[r2SCAN+rVV10] PtBi3 (P21/m): volume of the unit cell (8 atoms) = 221.9 Å³
[r2SCAN] Ni5Pt (Cmmm): volume of the unit cell (12 atoms) = 137.2 Å³, volume per atom = 11.43 Å³
[SevenNet-0 (machine-learned potential)] WAuSe4 (P2/m) (remark: doubtful: it relaxed to a cell whose proportions differ from the given one's by over 8%): volume of the unit cell = 142.0 Å³, number of atoms in the cell = 6
[r2SCAN] ScPTe (Pnma): volume of the unit cell = 254.5 Å³, number of formula units Z = 4
[r2SCAN] Sr3Sn2O7 (Cmcm): volume of the unit cell = 681.6 Å³, number of atoms in the cell = 48
[r2SCAN] Ca3SbIBr2 (P4/mmm): volume of the unit cell = 238.0 Å³, number of atoms in the cell = 7
[r2SCAN] Al2BiP (I-42d): volume of the unit cell (16 atoms) = 409.3 Å³
[HSE06] magnesium tantalate (MgTa2O6) (P42/mnm): volume of the unit cell = 204.8 Å³, number of formula units Z = 2